We ran an optimally tuned hybrid (PBE-based, with a spin-orbit correction) on Li7NbO6 (R3) and found that its computed difference between the minimum direct gap and the fundamental gap with the optimally tuned hybrid functional is 0.25 eV.
When In₂MoO₆ (P4₂/mnm, #136) is calculated with an optimally tuned hybrid (PBE-based, with a spin-orbit correction), the computed difference between the minimum direct gap and the fundamental gap with the optimally tuned hybrid functional is 0.00 eV.
We ran an optimally tuned hybrid (PBE-based, with a spin-orbit correction) on K3Ag3As2 (R-3m) and found that its computed difference between the minimum direct gap and the fundamental gap with the optimally tuned hybrid functional is 0.00 eV.